First-principles data

[r2SCAN with HSE06 band edges] crystalline Hf3MoC4–a-ZrO2 interface, with 7 O/nm² at the interface (remark: a learned potential made the glass; doubtful): EF − Ev at the interface = 4.043 eV